Q: What does r²SCAN give for a self-trapped electron polaron in zircon ScVO4?
A: The trapping energy E_trap is 0.17 eV, the level depth from the CBM (E_CBM − E) is 1.03 eV and the structural distortion energy ΔE_dist is 0.86 eV.

Q: What does r2SCAN+rVV10 give for a self-trapped electron polaron in InGaS3 (space group Cmc21, No. 36) (remark: no self-trapped carrier was found)?
A: The trapping energy E_trap is 0.00 eV.

Q: What does r2SCAN+rVV10 give for a self-trapped hole polaron in ordered Cd0.5Zn0.5Te (space group P-4m2, No. 115) (remark: no self-trapped carrier was found)?
A: The trapping energy E_trap is 0.00 eV.

Task: estimate the r²SCAN result for a self-trapped electron polaron in LiNb3O8 (space group Cmcm, No. 63).
Answer: trapping energy E_trap 0.01 eV, level depth from the CBM (E_CBM − E) 0.76 eV and structural distortion energy ΔE_dist 0.75 eV

Task: estimate the r²SCAN result for a self-trapped hole polaron in t-ZrO2.
Answer: trapping energy E_trap 0.48 eV, height of the level above the top of the valence band 1.84 eV, structural distortion energy ΔE_dist 1.36 eV and hopping activation energy Ea 0.04 eV

Task: estimate the r²SCAN result for a self-trapped electron in Ca3Al2P4 (space group C2/c) (remark: no self-trapped carrier was found).
Answer: trapping energy E_trap 0.00 eV

Task: estimate the r2SCAN+rVV10 result for a self-trapped electron polaron in C28H20Br2HgN8O2 (space group P-1, No. 2).
Answer: trapping energy E_trap 0.29 eV, level depth from the CBM (E_CBM − E) 0.75 eV, structural distortion energy ΔE_dist 0.46 eV and hopping activation energy Ea 0.05 eV

Task: estimate the r²SCAN result for a self-trapped electron in LaGaOS2 (space group Pbcm) (remark: no self-trapped carrier was found).
Answer: trapping energy E_trap 0.00 eV

Q: What does r²SCAN give for a self-trapped hole polaron in ordered Mg0.75Zn0.25O (space group P-43m, No. 215)?
A: The trapping energy E_trap is 0.42 eV, the height of the level above the top of the valence band is 1.01 eV, the structural distortion energy ΔE_dist is 0.59 eV and the hopping activation energy Ea is 0.12 eV.

Task: estimate the r²SCAN result for a self-trapped hole polaron in gamma-Ba4Ta2O9 (space group P63/m, No. 176).
Answer: trapping energy E_trap 0.89 eV, height of the level above the top of the valence band 2.40 eV and structural distortion energy ΔE_dist 1.51 eV

Q: What does r²SCAN give for a self-trapped electron polaron in AgBiS2 (space group R-3m, No. 166) (remark: no self-trapped carrier was found)?
A: The trapping energy E_trap is 0.00 eV.

Q: What does r2SCAN+rVV10 give for a self-trapped hole polaron in Li2In2SiSe6 (space group Cc, No. 9)?
A: The trapping energy E_trap is 0.08 eV, the height of the level above the top of the valence band is 0.62 eV and the structural distortion energy ΔE_dist is 0.54 eV.